{"compound": "VAgAl2", "space_group": "No. 123", "method": "r²SCAN", "volume of the conventional unit cell (4 atoms) [Å³]": 60.55}
{"compound": "NdCoSb2", "space_group": "No. 129", "method": "r²SCAN", "conventional cell volume [Å³]": 189.4, "number of atoms in the cell": 8, "volume per atom [Å³]": 23.67}
{"compound": "Zr2SeS2", "space_group": "No. 9", "method": "r²SCAN", "unit-cell volume (Z = 4) [Å³]": 422.6}
{"compound": "CdRuPdIn", "space_group": "No. 216", "method": "PET-OMat-S (machine-learned potential)", "unit-cell volume (Z = 4) [Å³]": 275.5}
{"compound": "B2 NiGa", "space_group": "Pm-3m", "method": "PBEsol", "unit-cell volume (Z = 1) [Å³]": 23.91, "volume per atom [Å³]": 11.96}
{"compound": "CoRh2Ir2", "space_group": "No. 139", "method": "r²SCAN", "volume of the conventional unit cell (Z = 2) [Å³]": 133.8}
{"compound": "MgSnSb2", "space_group": "I-42d", "method": "PET-OMAD-S (machine-learned potential)", "conventional cell volume [Å³]": 549.2, "number of atoms in the cell": 16}
{"compound": "ordered Sr0.2Ca0.8O", "space_group": "No. 12", "method": "r²SCAN", "cell volume V [Å³]": 288.8, "number of atoms in the cell": 20}